DFT results

compound & space group & method & remark & result \\
\hline
Sc4Os7Ge6 & Im-3m & PBE & - & magnetic moment per formula unit 0.00 μB \\
trigonal Tc$_{7}$Nb$_{11}$O$_{52}$ & P3, No. 143 & r²SCAN & - & net moment per formula unit 0.00 μB \\
Al4GeO8 & C2/m & r²SCAN & - & total spin moment per formula unit 0.00 μB \\
Sc2CrN3 & C2/m & LDA & - & total spin moment per formula unit 0.00 μB \\
PrSbTe & P4/nmm & r2SCAN+rVV10 & 4f moments left out & net moment 0.00 μB/formula unit \\
iron metagermanate clinopyroxene & - & HSE06 & other calculations of this phase find no net moment & net moment 4.0 μB/formula unit \\
monoclinic MoK$_{2}$Cl$_{4}$Br$_{2}$ & C2/m, No. 12 & optPBE-vdW & another spin order may be lower & magnetic moment 2.00 μB per formula unit \\
hexagonal V$_{3}$Ta$_{2}$B$_{4}$ & P$\bar{6}$m2, No. 187 & r²SCAN & - & magnetic moment 0.00 μB per formula unit \\
triclinic KTiO$_{2}$(OH)·H$_{2}$O & P1, No. 1 & HSE06 & - & net magnetisation per formula unit 0.00 Bohr magnetons \\
triclinic Mo$_{2}$MnO$_{8}$ & P$\bar{1}$, No. 2 & r2SCAN+U+rVV10 & - & total magnetic moment 0.00 μB/formula unit \\
tetragonal NiCo$_{2}$Ta & P4/mmm, No. 123 & r2SCAN+rVV10 & - & net moment per formula unit 0.88 μB \\
orthorhombic VLa$_{2}$Te$_{5}$ & Pbam, No. 55 & r2SCAN+rVV10 & - & magnetic moment per formula unit 0.00 μB \\
orthorhombic Ni$_{3}$Pd$_{3}$Co$_{2}$ & Pmmm, No. 47 & vdW-DF-cx & another spin order may be lower & total magnetic moment 6.76 μB/formula unit \\
Ba2Cu2ZrSe5 & C2/m & HSE06 & - & magnetic moment per formula unit 0.00 μB \\
orthorhombic VHfO$_{4}$ & Pmc2$_{1}$, No. 26 & r²SCAN & another spin order may be lower & total spin moment 1.00 μB/formula unit \\
orthorhombic GaZr$_{6}$C$_{4}$ & Cmcm, No. 63 & r²SCAN & the magnetic order is undecided & net magnetic moment 0.30 μB per formula unit \\
orthorhombic Fe$_{14}$WSi & Cmmm, No. 65 & r²SCAN & - & net magnetic moment 34.11 μB per formula unit \\
orthorhombic InSr & Cmcm, No. 63 & r²SCAN & - & total spin moment 0.00 μB/formula unit \\
hexagonal Bi$_{2}$FeZr$_{6}$ & P$\bar{6}$2m, No. 189 & PBEsol & - & magnetic moment 0.00 μB per formula unit \\
Dy3AgC & Pm-3m & r2SCAN+rVV10 & 4f moments left out & magnetic moment 0.63 μB/formula unit \\
orthorhombic VOTe & Cmmm, No. 65 & r²SCAN & another spin order may be lower & magnetic moment 1.42 μB per formula unit \\
trigonal CrHg$_{3}$Se$_{2}$F$_{6}$ & P$\bar{3}$m1, No. 164 & r2SCAN+U+rVV10 & the magnetic order is undecided & net magnetic moment 2.00 μB/formula unit \\
hexagonal GaCuTi & P$\bar{6}$m2, No. 187 & r²SCAN & - & magnetic moment 0.00 μB/formula unit \\
monoclinic NiSiTe & P2$_{1}$/c, No. 14 & r²SCAN & - & magnetic moment 0.00 μB per formula unit \\
monoclinic Cu$_{2}$Ag$_{2}$AsO$_{6}$ & C2/m, No. 12 & r2SCAN+U & - & net magnetisation per formula unit 0.00 Bohr magnetons \\
monoclinic Tl$_{2}$K$_{2}$SiTe$_{4}$ & C2/c, No. 15 & r2SCAN+rVV10 & - & net moment 0.00 μB/formula unit \\
orthorhombic PuLa$_{2}$O$_{6}$ & Immm, No. 71 & r²SCAN & the magnetic order is undecided & magnetic moment 2.00 μB/formula unit \\
trigonal Co$_{6}$N & P$\bar{3}$1m, No. 162 & r²SCAN & another spin order may be lower & net moment 11.10 μB/formula unit \\
rhombohedral YGdN$_{2}$ & R$\bar{3}$m, No. 166 & r²SCAN & - & total magnetic moment 7.0 μB/formula unit \\
monoclinic Gd$_{2}$NCl$_{3}$ & C2/c, No. 15 & PBE & - & net magnetic moment 0.00 μB/formula unit \\
cubic CoMo$_{2}$ & Fm$\bar{3}$m, No. 225 & LDA & not the ground state; doubtful & total spin moment 0.00 μB/formula unit \\
orthorhombic ThCuTlTeSe$_{2}$ & Cmcm, No. 63 & HSE06 & - & total magnetic moment 0.00 μB per formula unit \\